crystal & space group & system & theory & remark & orientation-averaged phonon thermal conductivity at 300 K from the Boltzmann transport equation using r²SCAN+U and a modified mass for one element [W/m-K] & phonon thermal conductivity κ_ph in the best heat-conducting direction at 300 K with the mass of one atomic species altered (Boltzmann transport, r2SCAN with a Hubbard U correction) [W/m-K] & κ_lat along the lowest-conductivity axis (T = 300 K, BTE, r²SCAN+U, mass of one atomic species changed) [W/m-K] & lattice thermal conductivity anisotropy ratio κ_max/κ_min at 300 K (BTE, r2SCAN+U, one element's mass changed) & mean lattice thermal conductivity κ_l at 300 K with all elements monoisotopic and one assigned a different mass (Boltzmann transport, r2SCAN with a Hubbard U) [W/m-K] & κ_L along a at 300 K (r2SCAN+U BTE, one element's mass changed) [W/m-K] \\
\hline
MgMnP2O7 & C2 & temperature: 300, mass of: Mg, mass: 300.0 & Boltzmann equation in r²SCAN+U, with Mg's mass set to 300 & without scattering by spins & 1.47 & 1.68 & 1.20 & 1.40 & 1.47 & 1.52 \\